DFT results

1. ordered Ca2Ge0.5Si0.5 (R-3m, #166): DFT-r2SCAN incompressibility 39 GPa
2. NaPr(SeO4)2 (P-1, #2), Na monovacancy: r²SCAN with HSE06 band edges (remark: further charges may be stable) number of unpaired electrons (q = 0) 1, number of unpaired electrons (q = -1) 0.00